Calculated properties

MAX-phase Nb2GeC by DFT (r2SCAN) -> net magnetic moment 0.00 μB/formula unit
NaZn4Sb3 [P63/mmc, hexagonal] by r²SCAN+rVV10 -> net magnetic moment 0.00 μB/formula unit
MgCd3Te4 [P-43m] by HSEsol -> net magnetic moment 0.00 μB/formula unit
CoIrPt4 [C2/m] by hybrid DFT (HSE06) (remark: another spin order may be lower) -> net magnetic moment 4.52 μB/formula unit
CsInP [C2/m, monoclinic] by DFT (r2SCAN) -> net magnetic moment 0.00 μB/formula unit
Pr2CuO4 [I4/mmm, tetragonal] by rSCAN (remark: other calculations of this phase find no net moment) -> net magnetic moment 3.48 μB/formula unit
LaCu2Ge2 [I4/mmm, tetragonal] by DFT (PBE) -> net magnetic moment 0.00 μB/formula unit
graftonite Fe3(PO4)2 by r²SCAN+U -> net magnetic moment 0.00 μB/formula unit
Ni7Si [Fm-3m, cubic] by WC -> net magnetic moment 2.27 μB/formula unit
Ba2AcAu3Si3 [P-6m2] by DFT (r2SCAN) -> net magnetic moment 0.00 μB/formula unit
NbRu [P4/mmm, tetragonal] by DFT (r2SCAN) -> net magnetic moment 0.00 μB/formula unit
EuYTl2 [P4/mmm, tetragonal] by DFT (r2SCAN) -> net magnetic moment 7.07 μB/formula unit
Pd2NiBi [Pmma, orthorhombic] by DFT (PBE) -> net magnetic moment 0.00 μB/formula unit
MnNi3Al4 [R-3m, rhombohedral] by DFT (r2SCAN) -> net magnetic moment 0.00 μB/formula unit
Ba12NiRu3O28 [P1, triclinic] by DFT (r2SCAN) (remark: the magnetic order is undecided) -> net magnetic moment 4.00 μB/formula unit
SrPdFeAl5 [Imm2, orthorhombic] by HLE17 -> net magnetic moment 2.27 μB/formula unit